Simulation summary

SrMg3 [R-3m]
functional: r²SCAN
remark: metallic, and in good metals electrons carry most of the heat
ratio of bulk to shear moduli (K/G): 1.60
speed of longitudinal sound waves: 4.88 km/s
transverse sound velocity: 2.85 km/s
mean sound velocity v_m: 3.16 km/s
Θ_D: 304 K
glass limit of κ_lat: 0.61 W/mK

sodium thallium aluminum fluoride NaTl2AlF6 [No. 225], (110) face, 11.7 Å thick film
functional: GGA-PBEsol
calculated energy gap: 4.07 eV

vanadium molybdenum boride VMoB4 [No. 71]
functional: r²SCAN
EFG tensor eigenvalue V_zz for V: 1.70 ×10²¹ V/m²
quadrupole asymmetry parameter for vanadium: 0.90
V quadrupolar coupling constant C_Q (absolute value): 2.13 MHz
highest ν_NQR(V): 0.417 MHz
EFG tensor eigenvalue V_zz for Mo: 3.21 ×10²¹ V/m²
quadrupole asymmetry parameter for molybdenum: 0.81

magnesium titanium oxide Mg6TiO8 [No. 225], aluminum on the titanium site
functional: r2SCAN with HSE06 band edges
remark: further charges may be stable
(-/0) acceptor level above the valence band: 1.50 eV
(-/0) acceptor level below the conduction band: 3.96 eV

In2AlGa2P4As [No. 8], ε = +2.4% along [100], all other strain components zero
functional: GGA-PBEsol
electron band mass: 0.08 m_e

zinc-blende Si0.5Ge0.5, complex of a germanium-site vacancy and carbon on the silicon site, compositionally ordered alloy
functional: HSE06
remark: C_Si–v_Ge(-1) can rearrange into a lower defect; C_Si–v_Ge(-2) can rearrange into a lower defect
(2-/-) double acceptor level above the valence band: 0.83 eV
(2-/-) double acceptor level below the conduction band: 0.26 eV

WSi2 (tungsten disilicide) [No. 70]
functional: GGA-PBEsol
lowest zone-center optical phonon frequency (negative if imaginary): 160.5 cm-1

C8HN4O2Rb [P21/c], (001) surface, ending in N over C, from the bulk band edges
functional: r2SCAN+rVV10
surface ionisation energy: 6.70 eV

Ag2B2SeS3 [C2], Be on B's site
functional: r2SCAN with HSE06 band edges
(-/0) acceptor level above the valence band: 0.18 eV
(-/0) acceptor level below the conduction band: 2.56 eV

sodium thallium calcium fluoride Na2TlCaF8 [No. 47]
functional: r²SCAN
net spin moment μ_S from a spin-orbit calculation: 1.00 μB per formula unit

Cs2KHfOF5 [No. 107]
functional: r²SCAN
per-atom electron population of the occupied O(2p) states: 5.0
centre of gravity of the occupied O 2p states with respect to the top of the valence band: -0.22 eV
per-atom electron population of the occupied F(2p) states: 5.7
centre of gravity of the occupied F 2p states with respect to the top of the valence band: -3.33 eV

Ba5Bi2OS [No. 123]
functional: GGA-PBEsol
directional harmonic mean hole mass ⟨1/m_h*⟩⁻¹: 0.164 m_e
G_H: 21.16 GPa
isotropic Young's modulus in the Voigt–Reuss–Hill (VRH) scheme: 53.28 GPa
second-order elastic constant C11: 70.01 GPa
second-order elastic constant C12: 19.39 GPa

manganese gallium fluoride MnGaF5 [No. 15]
functional: r2SCAN+U
density ρ: 4.08 g/cm³
energy above the convex hull of competing phases: 10 meV/atom
measured: MnGaF5 (α, MnCrF5 type, Cmmm): density = 4.09 g/cm³ (297 K)

pyrochlore La2Hf2O7 [Fd-3m], interstitial H, in the growth that favours it most
functional: r2SCAN with HSE06 band edges
E_form (E_F at midgap): 1.10 eV

silver indium telluride AgIn5Te8 [No. 111]
functional: HSE06 + spin-orbit coupling
undoped Seebeck coefficient at 600 K: -510 uV/K
undoped Seebeck coefficient at 900 K: -378 uV/K

La3MnPt8 intermetallic [No. 160]
functional: r²SCAN
m(Mn): 4.45 μB